Computed values

[r2SCAN+rVV10] ordered CdSnSb1.5P0.5 (C2): cell volume = 509.9 Å³, number of atoms in the cell = 16
[r2SCAN+U] LiAc2MnO6 (Fm-3m): volume of the conventional unit cell (40 atoms) = 476.4 Å³